DFT results

formula & space group & theory & volume [A^3/atom] \\
\hline
Na3Gd3Hg2O8 & C2/m & r²SCAN & 15 \\